Formula & Symmetry & System & Theory & Thermopower at 600 K for a doping level of 1e+18 cm⁻³ [μV K⁻¹] & Thermopower at 600 K for a doping level of 1e+19 cm⁻³ [μV K⁻¹] & Thermopower at 600 K for a doping level of 1e+20 cm⁻³ [μV K⁻¹] & Thermopower at 600 K for a doping level of 1e+21 cm⁻³ [μV K⁻¹] \\
\hline
Ga2AlN3 & Imm2 & holes & r2SCAN + spin-orbit coupling & 742 & 544 & 348 & 169 \\
BaBi2Ta2O9 (barium bismuth tantalum oxide) & I4/mmm & conduction-band electrons & HSE06 + spin-orbit coupling & -625 & -428 & -234 & -57 \\